With r2SCAN+rVV10, we obtain for Sb2Te2S [R-3m] a unit cell volume (hexagonal axes) of 449.5 Å³ and a number of formula units Z of 3.

Calculations on DyRb3O3 [C2/m] with r2SCAN+rVV10 yield a cell volume V (Z = 4) of 652.1 Å³.

With r2SCAN meta-GGA, we obtain for SO3 [I-42d] a volume of the conventional unit cell of 479.4 Å³, a number of atoms in the cell of 32 and a volume per atom of 14.98 Å³.

With MACE-MPA-0 (machine-learned potential), we obtain for Al5BSb6 [P3m1] a conventional cell volume of 336.4 Å³ and a number of formula units Z of 1.